Calculated properties

r2SCAN+U predicts that Ra2Pu2O7 (Imma) has an avg. Bader charge (Ra) of 1.64 e, an avg. Bader charge (Pu) of 2.62 e and an avg. Bader charge (O) of -1.22 e.
r2SCAN meta-GGA predicts that SrCeF6 (Fm-3m) has an avg. Bader charge (Sr) of 1.76 e, an avg. Bader charge (Ce) of 2.67 e and an avg. Bader charge (F) of -0.74 e.
r2SCAN+rVV10 predicts that Cd2Br3F (C2/m) has an avg. Bader charge (Cd) of 1.18 e, an avg. Bader charge (Br) of -0.53 e and an avg. Bader charge (F) of -0.78 e.
r2SCAN meta-GGA gives BaPd3Sb (Imma) an avg. Bader charge (Ba) of 1.37 e, an avg. Bader charge (Pd) of -0.47 e and an avg. Bader charge (Sb) of 0.05 e.
r2SCAN meta-GGA predicts that CaRuRhGe2 (I-4m2) has an avg. Bader charge (Ca) of 1.44 e, an avg. Bader charge (Ru) of -0.53 e, an avg. Bader charge (Rh) of -0.69 e and an avg. Bader charge (Ge) of -0.11 e.
r2SCAN+rVV10 gives Br (Cmce) an avg. Bader charge (Br) of 0.00 e.
r2SCAN meta-GGA predicts that CsAc(SO4)2 (P21/m) has an avg. Bader charge (Cs) of 0.92 e, an avg. Bader charge (Ac) of 2.49 e, an avg. Bader charge (S) of 4.09 e and an avg. Bader charge (O) of -1.45 e.
r2SCAN meta-GGA gives Ta4CrMn (P4/mmm) an avg. Bader charge (Ta) of 0.25 e, an avg. Bader charge (Cr) of -0.29 e and an avg. Bader charge (Mn) of -0.71 e.
r2SCAN meta-GGA gives Zr6Fe5Co (Immm) an avg. Bader charge (Zr) of 1.25 e, an avg. Bader charge (Fe) of -1.25 e and an avg. Bader charge (Co) of -1.25 e.
r2SCAN meta-GGA predicts that SrPbCdO2Br2 (Cm) has an avg. Bader charge (Sr) of 1.61 e, an avg. Bader charge (Pb) of 1.29 e, an avg. Bader charge (Cd) of 1.15 e, an avg. Bader charge (O) of -1.28 e and an avg. Bader charge (Br) of -0.74 e.
r2SCAN meta-GGA predicts that InCrZrS3 (Cmcm) has an avg. Bader charge (In) of 0.55 e, an avg. Bader charge (Cr) of 0.96 e, an avg. Bader charge (Zr) of 2.10 e and an avg. Bader charge (S) of -1.20 e.
r2SCAN meta-GGA gives Ta5Mo4Cr (P4/mmm) an avg. Bader charge (Ta) of 0.51 e, an avg. Bader charge (Mo) of -0.58 e and an avg. Bader charge (Cr) of -0.24 e.
r2SCAN meta-GGA predicts that Ba3Ag4Al2 (C2/m) has an avg. Bader charge (Ba) of 1.21 e, an avg. Bader charge (Ag) of -1.13 e and an avg. Bader charge (Al) of 0.45 e.
r2SCAN meta-GGA gives Ba3Rh4Sn4 (I-43m) an avg. Bader charge (Ba) of 1.21 e, an avg. Bader charge (Rh) of -0.80 e and an avg. Bader charge (Sn) of -0.10 e.
r2SCAN meta-GGA gives RuSi (Immm) an avg. Bader charge (Ru) of -0.64 e and an avg. Bader charge (Si) of 0.64 e.
r2SCAN+U predicts that CaCu3Co4O12 (Im-3) has an avg. Bader charge (Ca) of 1.61 e, an avg. Bader charge (Cu) of 1.36 e, an avg. Bader charge (Co) of 1.58 e and an avg. Bader charge (O) of -1.00 e.
r2SCAN+rVV10 predicts that Au2BiSb3 (R-3) has an avg. Bader charge (Au) of -0.68 e, an avg. Bader charge (Bi) of 0.41 e and an avg. Bader charge (Sb) of 0.32 e.
r2SCAN meta-GGA gives Cs2Rb3TlF6 (C2/m) an avg. Bader charge (Cs) of 0.89 e, an avg. Bader charge (Rb) of 0.88 e, an avg. Bader charge (Tl) of 0.82 e and an avg. Bader charge (F) of -0.87 e.
r2SCAN+rVV10 gives C26H28O2S4 (P-1) an avg. Bader charge (C) of 0.04 e, an avg. Bader charge (H) of 0.02 e, an avg. Bader charge (O) of -1.18 e and an avg. Bader charge (S) of 0.18 e.
r2SCAN meta-GGA predicts that Mg2Cu3Zn (P63/mmc) has an avg. Bader charge (Mg) of 1.56 e, an avg. Bader charge (Cu) of -0.87 e and an avg. Bader charge (Zn) of -0.50 e.
r2SCAN meta-GGA predicts that ScRh5Al4 (P4/mmm) has an avg. Bader charge (Sc) of 1.54 e, an avg. Bader charge (Rh) of -1.94 e and an avg. Bader charge (Al) of 2.04 e.
r2SCAN meta-GGA gives Mg2TcO4 (Imm2) an avg. Bader charge (Mg) of 1.75 e, an avg. Bader charge (Tc) of 2.01 e and an avg. Bader charge (O) of -1.38 e.
r2SCAN meta-GGA gives LiYb(CO3)2 (C2/c) an avg. Bader charge (Li) of 0.90 e, an avg. Bader charge (Yb) of 2.27 e, an avg. Bader charge (C) of 2.39 e and an avg. Bader charge (O) of -1.33 e.
r2SCAN meta-GGA gives AuSc4Se3 (P2/c) an avg. Bader charge (Au) of -2.04 e, an avg. Bader charge (Sc) of 1.63 e and an avg. Bader charge (Se) of -1.49 e.